Computed values

We ran r2SCAN on FeCr3S6 (space group R3) and found that its energy of the FM state above the lowest magnetic order (collinear or noncollinear) is 145 meV per magnetic atom.